DFT results

K2MnS2 [Ibam] | r²SCAN+rVV10 | potassium 3p occupation number per atom 6.0 | potassium 3p band centre (filled states only, valence band top at zero) -13.71 eV | manganese 3d occupation number per atom 5.5 | manganese 3d band centre (filled states only, valence band top at zero) -2.12 eV | sulfur 3p occupation number per atom 5.2 | sulfur 3p band centre (filled states only, valence band top at zero) -2.07 eV